## cubic Rb2TeI6
BLYP results
unit cell volume (36 atoms): 1914 Å³

## In4As2S3 (P1, triclinic)
r²SCAN+rVV10 results
unit cell volume (18 atoms): 482.2 Å³

## Sr2PtZn (R3m, rhombohedral)
MS-B86bl results
cell volume V (hexagonal axes): 405.2 Å³
number of atoms in the cell: 12

## AuAgSn2In2 (P-6m2, hexagonal)
DFT (PBE) results
volume of the unit cell (6 atoms): 144.6 Å³

## Mg2Fe3In (R-3m, rhombohedral)
PET-OMat-S (machine-learned potential) results
volume of the conventional unit cell (hexagonal axes): 293.1 Å³
number of atoms in the cell: 18

## EuMoO4 (I41/a)
r²SCAN+U+rVV10 results
volume of the conventional unit cell (Z = 4): 322.8 Å³

## TaMoS2Se2 (P-6m2, hexagonal)
PBE+D3(BJ) results
unit cell volume: 115.3 Å³
number of formula units Z: 1
volume per atom: 19.22 Å³

## Pt2Pd3Cu (P4/mmm)
r2SCAN meta-GGA results
unit cell volume: 86.78 Å³
number of atoms in the cell: 6

## Ti2Ni2GeSi (R3m, rhombohedral)
r2SCAN meta-GGA results
unit-cell volume (hexagonal axes): 260.6 Å³
number of atoms in the cell: 18

## ZnRh2In (Fm-3m, cubic)
HISS results
unit cell volume (16 atoms): 235.5 Å³

## monoclinic NiP2 (C2/c)
DFT (PBE) results
volume of the conventional unit cell: 179.2 Å³
number of formula units Z: 4
volume per atom: 14.93 Å³

## MgZnCd2Te4 (Cm, monoclinic)
PET-MAD-S 1.6 (machine-learned potential) results
unit-cell volume: 528.1 Å³
number of formula units Z: 2

## W10Ge10Si9 (Amm2, orthorhombic)
r2SCAN meta-GGA results
unit cell volume: 871.7 Å³
number of atoms in the cell: 58

## cubic RbPbI3
r2SCAN meta-GGA results
cell volume (5 atoms): 254.2 Å³

## Sr2ScNbO6 (I4/m, tetragonal)
DFT (PBEsol) results
conventional cell volume (20 atoms): 257.9 Å³
volume per atom: 12.89 Å³

## LuAuO2 (R-3m, rhombohedral)
DFT-LDA results
volume of the conventional unit cell (hexagonal axes, Z = 3): 180.3 Å³

## EuFe4Sn2 (Pnnm, orthorhombic)
PBE+U results
unit-cell volume (14 atoms): 259.4 Å³
volume per atom: 18.53 Å³

## SnO2 (Ima2, orthorhombic)
DFT (PBEsol) results
remark: doubtful: it relaxed to a cell whose proportions differ from the given one's by over 8%
unit-cell volume: 612.7 Å³
number of atoms in the cell: 24
volume per atom: 25.53 Å³

## W2RuN (P-6m2)
DFT (PBEsol) results
unit-cell volume: 49.46 Å³
number of formula units Z: 1

## NaMgZnBeScSe5 (Pm, monoclinic)
r2SCAN meta-GGA results
cell volume (Z = 2): 428.6 Å³

## Mn2RhB2 (Cmmm, orthorhombic)
DFT (PBEsol) results
cell volume (Z = 2): 93.03 Å³
volume per atom: 9.303 Å³

## ZrSi3O8 (P3)
DFT (PBE) results
volume of the unit cell (12 atoms): 229.1 Å³

## Nb2SnC MAX phase (P63/mmc, hexagonal)
DFT (PBE) results
volume of the unit cell (Z = 2): 128.4 Å³

## Mg3Fe13V8O32 (C2/m)
r²SCANh results
cell volume V: 1169 Å³
number of formula units Z: 2
volume per atom: 10.44 Å³

## SbB3O6 (C2, monoclinic)
DFT (PBEsol) results
volume of the conventional unit cell (20 atoms): 222.8 Å³

## InAlTe3 (R3c, rhombohedral)
r2SCAN meta-GGA results
cell volume V (hexagonal axes): 891.3 Å³
number of formula units Z: 6
volume per atom: 29.71 Å³

## Ba3P2Se8 (P21/c, monoclinic)
r²SCAN+rVV10 results
volume of the unit cell: 1519 Å³
number of formula units Z: 4

## Ge5Si (Imm2, orthorhombic)
optB88-vdW results
conventional cell volume (Z = 2): 283.1 Å³

## Al2B2NAs3 (Amm2, orthorhombic)
optB88-vdW results
unit cell volume (16 atoms): 253.7 Å³
volume per atom: 15.86 Å³

## Mg2Ga (P-62m, hexagonal)
vdW-DF2 results
cell volume V: 191.4 Å³
number of formula units Z: 3

## In3Al2GaAs3Sb3 (P31m, trigonal)
HSE06 hybrid DFT results
volume of the unit cell: 343.7 Å³
number of atoms in the cell: 12

## Sc2NiZn (P4/mmm, tetragonal)
MACE-MPA-0 (machine-learned potential) results
unit cell volume: 69.02 Å³
number of atoms in the cell: 4